DFT results

crystal; symmetry; theory; remark; result; experiment
Fe9Co7; Pm-3m, cubic; DFT (r2SCAN); -; "phonon contribution to the entropy (T = 50 K) 10 J/(mol K); phonon contribution to the entropy (T = 100 K) 77 J/(mol K); phonon contribution to the entropy (T = 200 K) 248 J/(mol K); phonon contribution to the entropy (T = 298 K) 384 J/(mol K); phonon contribution to the entropy (T = 600 K) 646 J/(mol K); phonon contribution to the entropy (T = 1000 K) 846 J/(mol K)"; -
MnFe; P-6m2; PBEsol+DMFT; -; γ 8.028 mJ/(mol K²); -
HfMn3P2; C2/m, monoclinic; DFT (r2SCAN); -; "energy above hull (E_hull) 85 meV/atom; crystal binding energy relative to isolated atoms 4.53 eV/atom; N(E_F) 0.43 per eV per atom; band value of the electronic specific heat coefficient 6.12 mJ/(mol K²); volumetric mass density 8.40 g/cm^3; formation energy per atom including spin-orbit coupling -0.723 eV/atom"; -
YSc2Ga9; P4/mmm, tetragonal; DFT (r2SCAN); -; "energy above hull (E_hull) 21 meV/atom; crystal binding energy relative to isolated atoms 3.66 eV/atom; N(E_F) 0.41 per eV per atom; band value of the electronic specific heat coefficient 11.6 mJ/(mol K²); volumetric mass density 6.32 g/cm^3"; -
SrAs3; C2/m; r2SCAN+rVV10; -; "heat capacity at 50 K and constant volume 37.2 J/(mol K); heat capacity at 100 K and constant volume 70.0 J/(mol K); heat capacity at 200 K and constant volume 90.0 J/(mol K); heat capacity at 298 K and constant volume 95.2 J/(mol K); heat capacity at 600 K and constant volume 98.8 J/(mol K); heat capacity at 1000 K and constant volume 99.2 J/(mol K)"; -
Cr2VMoO6; R3, rhombohedral; r2SCAN+U; -; "phonon contribution to the entropy (T = 50 K) 4 J/(mol K); phonon contribution to the entropy (T = 100 K) 24 J/(mol K); phonon contribution to the entropy (T = 200 K) 88 J/(mol K); phonon contribution to the entropy (T = 298 K) 153 J/(mol K); phonon contribution to the entropy (T = 600 K) 300 J/(mol K); phonon contribution to the entropy (T = 1000 K) 421 J/(mol K)"; -
Sr2IrPtZn6; Fm-3m, cubic; DFT (r2SCAN); -; "energy above hull (E_hull) 51 meV/atom; crystal binding energy relative to isolated atoms 2.93 eV/atom; N(E_F) 0.19 per eV per atom; band value of the electronic specific heat coefficient 4.4 mJ/(mol K²); volumetric mass density 7.10 g/cm^3; formation energy per atom including spin-orbit coupling -0.406 eV/atom"; -
GeBr2F10; P21/c; r2SCAN+rVV10; -; "phonon contribution to the entropy (T = 50 K) 47 J/(mol K); phonon contribution to the entropy (T = 100 K) 120 J/(mol K); phonon contribution to the entropy (T = 200 K) 247 J/(mol K); phonon contribution to the entropy (T = 298 K) 344 J/(mol K); phonon contribution to the entropy (T = 600 K) 547 J/(mol K); phonon contribution to the entropy (T = 1000 K) 706 J/(mol K)"; -
CoPtNi2; P4/mmm, tetragonal; PBEsol+DMFT; -; γ 60.88 mJ/(mol K²); -
CoNb4Se8; P63/mmc; DFT (r2SCAN); -; "energy above hull (E_hull) 0.0 meV/atom; crystal binding energy relative to isolated atoms 4.85 eV/atom; N(E_F) 0.31 per eV per atom; band value of the electronic specific heat coefficient 9.4 mJ/(mol K²); volumetric mass density 6.63 g/cm^3"; -
NiCu6Zn12; R-3, rhombohedral; DFT (r2SCAN); -; "energy above hull (E_hull) 33 meV/atom; crystal binding energy relative to isolated atoms 2.51 eV/atom; N(E_F) 0.28 per eV per atom; band value of the electronic specific heat coefficient 12.3 mJ/(mol K²); volumetric mass density 8.21 g/cm^3"; -
CaMn2Sb2; P-3m1; r2SCAN+rVV10; -; "phonon contribution to the entropy (T = 50 K) 24.5 J/(mol K); phonon contribution to the entropy (T = 100 K) 71.5 J/(mol K); phonon contribution to the entropy (T = 200 K) 143.5 J/(mol K); phonon contribution to the entropy (T = 298 K) 190.0 J/(mol K); phonon contribution to the entropy (T = 600 K) 275.5 J/(mol K); phonon contribution to the entropy (T = 1000 K) 338.5 J/(mol K)"; -
Co3Ni; P63/mmc, hexagonal; PBEsol+DMFT; -; γ 85.00 mJ/(mol K²); -
CsClO4; Pnma; DFT (r2SCAN); -; "phonon contribution to the entropy (T = 50 K) 42.0 J/(mol K); phonon contribution to the entropy (T = 100 K) 85.2 J/(mol K); phonon contribution to the entropy (T = 200 K) 138.6 J/(mol K); phonon contribution to the entropy (T = 298 K) 176.4 J/(mol K); phonon contribution to the entropy (T = 600 K) 258.0 J/(mol K); phonon contribution to the entropy (T = 1000 K) 328.2 J/(mol K)"; standard entropy 175.1 J/(mol K) (298 K)
MoGeO2; P3m1; PBEsol+DMFT; -; γ 3.948 mJ/(mol K²); -
Pd5Au2Zn2; C2/m, monoclinic; DFT (r2SCAN); -; "energy above hull (E_hull) 50 meV/atom; crystal binding energy relative to isolated atoms 3.68 eV/atom; N(E_F) 0.35 per eV per atom; band value of the electronic specific heat coefficient 7.38 mJ/(mol K²); volumetric mass density 12.88 g/cm^3; formation energy per atom including spin-orbit coupling -0.316 eV/atom"; -
Pt5GaSb; P4/mmm, tetragonal; DFT (r2SCAN); -; "energy above hull (E_hull) 8 meV/atom; crystal binding energy relative to isolated atoms 5.24 eV/atom; N(E_F) 0.15 per eV per atom; band value of the electronic specific heat coefficient 2.45 mJ/(mol K²); volumetric mass density 16.49 g/cm^3; formation energy per atom including spin-orbit coupling -0.366 eV/atom"; -
Ca2MgIr2In3; Cm, monoclinic; DFT (r2SCAN); -; "energy above hull (E_hull) 17 meV/atom; crystal binding energy relative to isolated atoms 3.93 eV/atom; N(E_F) 0.46 per eV per atom; band value of the electronic specific heat coefficient 8.72 mJ/(mol K²); volumetric mass density 7.76 g/cm^3; formation energy per atom including spin-orbit coupling -0.507 eV/atom"; -
fluor-topaz (Al2SiO4F2); -; DFT (r2SCAN); -; "phonon contribution to the entropy (T = 50 K) 1.8 J/(mol K); phonon contribution to the entropy (T = 100 K) 13.5 J/(mol K); phonon contribution to the entropy (T = 200 K) 57.6 J/(mol K); phonon contribution to the entropy (T = 298 K) 105.3 J/(mol K); phonon contribution to the entropy (T = 600 K) 226.8 J/(mol K); phonon contribution to the entropy (T = 1000 K) 331.2 J/(mol K)"; standard entropy 105.4 J/(mol K) (topaz, 298.15 K)
La3AlO6; Cmc21, orthorhombic; DFT (r2SCAN); -; "heat capacity at 50 K and constant volume 37 J/(mol K); heat capacity at 100 K and constant volume 93 J/(mol K); heat capacity at 200 K and constant volume 165 J/(mol K); heat capacity at 298 K and constant volume 200 J/(mol K); heat capacity at 600 K and constant volume 234 J/(mol K); heat capacity at 1000 K and constant volume 244 J/(mol K)"; -
Ti5NbRh6; Immm, orthorhombic; DFT (r2SCAN); -; "energy above hull (E_hull) 0.0 meV/atom; crystal binding energy relative to isolated atoms 6.00 eV/atom; N(E_F) 0.51 per eV per atom; band value of the electronic specific heat coefficient 14.3 mJ/(mol K²); volumetric mass density 8.87 g/cm^3"; -
ZnSc2Ni; P4/mmm, tetragonal; PBEsol+DMFT; -; γ 6.232 mJ/(mol K²); -
Sr2CrNbO6; C2/m, monoclinic; r2SCAN+U; -; "phonon contribution to the entropy (T = 50 K) 13 J/(mol K); phonon contribution to the entropy (T = 100 K) 53 J/(mol K); phonon contribution to the entropy (T = 200 K) 138 J/(mol K); phonon contribution to the entropy (T = 298 K) 210 J/(mol K); phonon contribution to the entropy (T = 600 K) 362 J/(mol K); phonon contribution to the entropy (T = 1000 K) 484 J/(mol K)"; -
ScMnPt2; P4/mmm; DFT (r2SCAN); -; "energy above hull (E_hull) 0.0 meV/atom; crystal binding energy relative to isolated atoms 5.70 eV/atom; N(E_F) 0.30 per eV per atom; band value of the electronic specific heat coefficient 2.80 mJ/(mol K²); volumetric mass density 12.77 g/cm^3; formation energy per atom including spin-orbit coupling -1.026 eV/atom"; -
ordered Mg0.5Zn0.5Zr; P4mm, tetragonal; DFT (r2SCAN); -; "energy above hull (E_hull) 56 meV/atom; crystal binding energy relative to isolated atoms 3.76 eV/atom; N(E_F) 0.70 per eV per atom; band value of the electronic specific heat coefficient 3.32 mJ/(mol K²); volumetric mass density 5.51 g/cm^3"; -
TiPd9Bi2; P4/mmm, tetragonal; DFT (r2SCAN); -; "energy above hull (E_hull) 27 meV/atom; crystal binding energy relative to isolated atoms 4.20 eV/atom; N(E_F) 0.68 per eV per atom; band value of the electronic specific heat coefficient 19.2 mJ/(mol K²); volumetric mass density 11.99 g/cm^3; formation energy per atom including spin-orbit coupling -0.323 eV/atom"; -
Ba2IrRhAs2F2; P-4m2, tetragonal; PBEsol+DMFT; -; γ 10.872 mJ/(mol K²); -
Hf4Ir7Si6; Im-3m, cubic; DFT (r2SCAN); -; "energy above hull (E_hull) 0.0 meV/atom; crystal binding energy relative to isolated atoms 7.12 eV/atom; N(E_F) 0.20 per eV per atom; band value of the electronic specific heat coefficient 7.8 mJ/(mol K²); volumetric mass density 14.28 g/cm^3; formation energy per atom including spin-orbit coupling -1.030 eV/atom"; -
Y3CuS2; Immm, orthorhombic; DFT (r2SCAN); -; "energy above hull (E_hull) 62 meV/atom; crystal binding energy relative to isolated atoms 5.25 eV/atom; N(E_F) 0.70 per eV per atom; band value of the electronic specific heat coefficient 9.90 mJ/(mol K²); volumetric mass density 4.99 g/cm^3"; -
amorphous Si55Ca36Mg9 oxide; -; r2SCAN+rVV10; a learned potential made the glass; "vibrational entropy at 300 K 2.00 k_B per atom; ZPE 88.2 meV/atom"; -
Cu6Fe2SnS8; P-4m2; DFT (r2SCAN); -; "heat capacity at 50 K and constant volume 114 J/(mol K); heat capacity at 100 K and constant volume 231 J/(mol K); heat capacity at 200 K and constant volume 348 J/(mol K); heat capacity at 298 K and constant volume 386 J/(mol K); heat capacity at 600 K and constant volume 413 J/(mol K); heat capacity at 1000 K and constant volume 420 J/(mol K)"; -
NiRhP; P-62m, hexagonal; DFT (r2SCAN); -; "energy above hull (E_hull) 71 meV/atom; crystal binding energy relative to isolated atoms 5.13 eV/atom; N(E_F) 0.42 per eV per atom; band value of the electronic specific heat coefficient 2.97 mJ/(mol K²); volumetric mass density 9.01 g/cm^3"; -